Computed values

r²SCAN+U gives SrLaCoO<sub>4</sub> (strontium lanthanum cobalt oxide) in No. 107 (for T = 300 K) a cubic forces at classical thermal displacements percent of harmonic of 15, a four phonon percent of heat carrying phonons scattering of 5 and a tunnelling percent of conductivity of 4.

DFT (PBEsol) gives V5B12 in P6/mmm a density of 4.95 g/cm³, an energy above competing phases of 39 meV/atom and a states at Fermi level of 0.39 per eV per atom.

HSE06 with spin–orbit coupling predicts that electrons as charge carriers in Zr<sub>2</sub>NiRuSb<sub>2</sub> (zirconium nickel ruthenium antimonide) in No. 122 has a Seebeck coefficient at 600 K (doping 1e+18 per cm³) of -591 μV/K, a Seebeck coefficient at 600 K (doping 1e+19 per cm³) of -394 μV/K, a Seebeck coefficient at 600 K (doping 1e+20 per cm³) of -206 μV/K and a Seebeck coefficient at 600 K (doping 1e+21 per cm³) of -68 μV/K.

DFT (r2SCAN) predicts that intermetallic Pd<sub>3</sub>Au<sub>2</sub>Bi in No. 164 has a formation energy of -0.17 eV per atom.

DFT (r2SCAN) gives LaRhPdGe<sub>2</sub> (lanthanum rhodium palladium germanide) in No. 129 a field gradient Vzz (La) of 1.94 ×10²¹ V/m², a field gradient's asymmetry (La) of 0.00, a quadrupole coupling size (La) of 9.65 MHz, a highest NQR line (La) of 2.07 MHz, a field gradient Vzz (Rh) of -1.32 ×10²¹ V/m² and a field gradient's asymmetry (Rh) of 0.00.

In the lab, Al2O3 (phase not stated) shows a defect level above the valence band of 0.7 eV (for Mg, acceptor on Al site, hole release energy). DFT (r2SCAN) gives magnesium incorporated on the aluminum sublattice in theta-alumina a transition level above valence band (0/-1) of 0.24 eV.

DFT (r2SCAN) predicts that Ti3CN2 in Immm has a bulk modulus of 286 GPa.

DFT (r2SCAN) predicts that the (001) surface of Sr2Ag3Au in Cm (ending in Ag over Ag and Sr) has a work function of 3.34 eV.

r²SCAN with HSE06 band edges predicts that N on S's site in AcSF in P4/nmm (remark: further charges may be stable) has an emission width at 300 K (hole capture at charge -1) of 0.54 eV.

DFT (r2SCAN) predicts that Nd<sub>2</sub>Ti<sub>3</sub>O<sub>8</sub>Cl<sub>2</sub> in No. 60 has an electrons per atom (filled shells, Cl 3p) of 5.4 and a band centre from the valence band top (filled shells, Cl 3p) of -1.47 eV.

r²SCAN+rVV10 gives aluminum monoselenide in No. 194 a density of 3.51 g/cm³, an energy above competing phases of 11 meV/atom and a cohesive energy of 4.04 eV/atom.

DFT (r2SCAN) predicts that Ba<sub>2</sub>Sc<sub>2</sub>O<sub>5</sub> (barium scandium oxide) in No. 46 (for T = 300 K) has a lattice thermal conductivity (a) of 2.7 W/(m K), a lattice thermal conductivity (b) of 3.0 W/(m K) and a lattice thermal conductivity (c) of 3.9 W/(m K).

hybrid DFT (HSE06) predicts that arsenic incorporated on the tellurium sublattice (next to 4 Hg) in Cd<sub>2</sub>Hg<sub>2</sub>ZnTe<sub>5</sub> (cadmium mercury zinc telluride) in No. 119 (4% As substitution) has a theoretical widest gap near the Fermi level of 0.740 eV and a theoretical gap between filled and empty levels of 0.000 eV.

DFT (PBEsol) gives Cd2Zr3O8 in C2/m (+1% biaxial strain in the (010) plane) an electron effective mass of 0.47 electron masses.

SCAN gives Sn<sub>6</sub>TeSe<sub>3</sub> in No. 38 a density of states within about 0.2 eV of the Fermi level of 0.360 states/eV per atom.

DFT (r2SCAN) predicts that intermetallic Mn<sub>2</sub>HgGa(001) in No. 123 has a surface energy of 1.09 J/m².

DFT (r2SCAN) gives Zn<sub>5</sub>Al<sub>2</sub>S<sub>8</sub> (zinc aluminum sulfide) in No. 119 (for T = 300 K) a lattice thermal conductivity of 12 W/(m K), an isotopically pure lattice thermal conductivity of 12 W/(m K), a lattice thermal conductivity in 100 nm grains of 4.6 W/(m K), a lattice thermal diffusivity of 6.4 mm²/s, an isochoric heat capacity of 1.82 MJ/(m³ K) and a heat capacity weighted anharmonic linewidth percent of frequency of 0.97.

r²SCAN+DMFT at 600 K with a fixed double counting predicts that intermetallic Mo<sub>3</sub>Mn in No. 225 (double counting: fixed, bands: r2scan, kelvin: 600) has a magnetic ions' share of the states at the poorer edge of the gap by DMFT, taken as 0 if there is no gap or a wide band sets it of 0.00 %.

r²SCAN+U predicts that Ag2CuO2 in Immm has a resistivity times mean free path along worst axis of 209 ×10⁻¹⁶ Ω m².

r²SCAN+rVV10 gives Li<sub>2</sub>PbSnBr<sub>6</sub> (lithium lead tin bromide) in No. 146 an electrons per atom (filled shells, Br 4p) of 5.5 and a band centre from the valence band top (filled shells, Br 4p) of -1.96 eV.

r²SCAN+D3(BJ) gives VHf<sub>2</sub>Pt<sub>2</sub>S<sub>10</sub> (vanadium hafnium platinum sulfide) in No. 164 a largest spin moment on one atom of 1.324 μB.

DFT (r2SCAN) predicts that Ca7TiN6 in Ibam has a bulk over shear modulus of 1.85, a longitudinal sound speed of 7.25 km/s, a transverse sound speed of 4.06 km/s, a mean sound speed of 4.52 km/s, a Debye temperature of 530 K and a minimum lattice thermal conductivity of 1.3 W/(m K).

r²SCAN+rVV10 shifted to the HSE06 gap gives α-tungsten hexachloride a refractive index at long wavelengths of 2.37, an electronic permittivity of 5.60, a refractive index at 589 nm of 2.73, a birefringence at long wavelengths of 0.036, a birefringence at 589 nm of 0.071 and an onset of direct absorption at 1 per μm of 2.59 eV.

DFT (PBEsol) predicts that strontium pyroantimonate weberite ((001) biaxial strain, ε = -1.6%) has an energy relative to the unstrained cell of 6.792 meV/atom and a mean in-plane stress, positive in tension of -5.104 GPa.

BLYP gives intermetallic TaMnIrAl in No. 216 a lowest optical phonon at the zone centre (negative if imaginary) of 150.0 cm⁻¹.

r²SCAN+U gives Sr6FeIr2O12 in C2/m a bulk modulus of 139 GPa.

DFT (r2SCAN) gives TiSi<sub>2</sub>O<sub>5</sub> in No. 2 a largest atomic moment of 0.41 μB, a magnetisation of 0.00 T and a lead of parallel spins over the best other order of -38 meV per magnetic atom.

DFT (r2SCAN) gives intermetallic Mg<sub>5</sub>CuIn in No. 123 a density of 3.415 g/cm³, a mean distance to the nearest neighbour of 2.805 Å, a lattice constant a of 4.508 Å, a lattice constant c of 7.174 Å and a mean distance from the Cu site to its 8 nearest neighbours of 2.688 Å.

r²SCAN+U shifted to the HSE06 gap gives Mn<sub>2</sub>CrTaO<sub>6</sub> (manganese chromium tantalum oxide) in No. 146 a refractive index at 589 nm (across c) of 2.24 and a refractive index at 589 nm (along c) of 2.23.

DFT (r2SCAN) gives TiRh2Al3 in P4/mmm a formation energy of -0.91 eV per atom.

r²SCAN+rVV10 predicts that CsAlP<sub>2</sub>Se<sub>7</sub> in No. 5 has a distance to the next valence band of 0.08 eV.

r²SCAN+rVV10 gives amorphous Hf<sub>0.73</sub>Al<sub>0.27</sub>O<sub>x</sub>N<sub>y</sub> (N/(N+O) = 0.4) (remark: a learned potential made the glass) an electronic dielectric constant of 5.20 and a static dielectric constant of 22.4.